Calculated properties

With r²SCAN, we obtain for BaFe2HfO6 (space group R32) a cell volume (hexagonal axes, 30 atoms) of 362.1 Å³.
With r²SCAN, we obtain for Y2TiN2 (yttrium titanium nitride) (space group I4/mmm, No. 139) a cell volume (10 atoms) of 156.9 Å³ and a volume per atom of 15.69 Å³.
With GGA-PBEsol, we obtain for HgZnCd4Se5Te (space group Cm, No. 8) a cell volume (Z = 2) of 678.3 Å³.
With r2SCAN+rVV10, we obtain for KC2N3 (potassium dicyanamide) (space group R3, No. 146) a cell volume (hexagonal axes, Z = 6) of 458.6 Å³.